Computed values

Formula; Symmetry; Method; Result
tetragonal AgAu5Cu4; P4/mmm, #123; r2SCAN; "interband contribution to ε2 at 3 eV 7.0; interband contribution to ε2 at 5 eV 4.7"
tetragonal CdGe2Nd2; P4/mbm, #127; r2SCAN; "interband contribution to ε2 at 3 eV 18; interband contribution to ε2 at 5 eV 7.7"
orthorhombic CaIn4LaPd2; Amm2, #38; r2SCAN; "interband contribution to ε2 at 3 eV 11; interband contribution to ε2 at 5 eV 6.4"
orthorhombic Pd2SiTb; Pnma, #62; r2SCAN; "interband contribution to ε2 at 3 eV 11; interband contribution to ε2 at 5 eV 7.5"
La2Ag2In; P4/mbm; r2SCAN; "interband contribution to ε2 at 3 eV 11; interband contribution to ε2 at 5 eV 4.3"
trigonal CuF6GaZn; P-31c, #163; r2SCAN; "interband contribution to ε2 at 3 eV 0.31; interband contribution to ε2 at 5 eV 0.24"
La3Pt2Si4; C2/m; r2SCAN; "interband contribution to ε2 at 3 eV 12; interband contribution to ε2 at 5 eV 9.2"
orthorhombic B6OsTm2; Pbam, #55; r2SCAN; "interband contribution to ε2 at 0.5 eV 16; interband contribution to ε2 at 0.75 eV 11; interband contribution to ε2 at 1 eV 10; interband contribution to ε2 at 1.25 eV 10; interband contribution to ε2 at 1.5 eV 12; interband contribution to ε2 at 2 eV 14"
Fe6Ge2B; P-62m; r2SCAN; "interband contribution to ε2 at 0.5 eV 59; interband contribution to ε2 at 0.75 eV 51; interband contribution to ε2 at 1 eV 41; interband contribution to ε2 at 1.25 eV 37; interband contribution to ε2 at 1.5 eV 34; interband contribution to ε2 at 2 eV 26"
tetragonal AgAlPd6; P4/mmm, #123; r2SCAN; "interband contribution to ε2 at 0.5 eV 73; interband contribution to ε2 at 0.75 eV 39; interband contribution to ε2 at 1 eV 28; interband contribution to ε2 at 1.25 eV 23; interband contribution to ε2 at 1.5 eV 21; interband contribution to ε2 at 2 eV 17"
orthorhombic Nb5Si6Ti5; Amm2, #38; r2SCAN; "interband contribution to ε2 at 3 eV 15; interband contribution to ε2 at 5 eV 9.8"
Sc2Ni3Si4; Cmce; r2SCAN; "interband contribution to ε2 at 0.5 eV 73; interband contribution to ε2 at 0.75 eV 38; interband contribution to ε2 at 1 eV 32; interband contribution to ε2 at 1.25 eV 30; interband contribution to ε2 at 1.5 eV 26; interband contribution to ε2 at 2 eV 19"
Sc8Ni2Ru; C2/m; r2SCAN; "interband contribution to ε2 at 0.5 eV 44; interband contribution to ε2 at 0.75 eV 35; interband contribution to ε2 at 1 eV 23; interband contribution to ε2 at 1.25 eV 21; interband contribution to ε2 at 1.5 eV 20; interband contribution to ε2 at 2 eV 19"
tetragonal Ge3La2PPd4; P-4m2, #115; r2SCAN; "interband contribution to ε2 at 0.5 eV 66; interband contribution to ε2 at 0.75 eV 39; interband contribution to ε2 at 1 eV 27; interband contribution to ε2 at 1.25 eV 19; interband contribution to ε2 at 1.5 eV 17; interband contribution to ε2 at 2 eV 14"
rhombohedral Ga2Ir3Mg2; R-3m, #166; r2SCAN; "interband contribution to ε2 at 3 eV 7.2; interband contribution to ε2 at 5 eV 7.3"
SrRhSi2; Cmcm; r2SCAN; "interband contribution to ε2 at 0.5 eV 41; interband contribution to ε2 at 0.75 eV 32; interband contribution to ε2 at 1 eV 22; interband contribution to ε2 at 1.25 eV 18; interband contribution to ε2 at 1.5 eV 15; interband contribution to ε2 at 2 eV 8.5"